| compound | symmetry | method | result |
|---|---|---|---|
| EuZnAlP2 | P21/m | DFT-PBE | volume of the unit cell (Z = 2) 198.5 Å³ |
| orthorhombic Cd1 Ga1 Sb1 Se1 | Pmn2₁, #31 | r²SCAN+rVV10 | volume of the conventional unit cell 227.0 Å³; number of formula units Z 2 |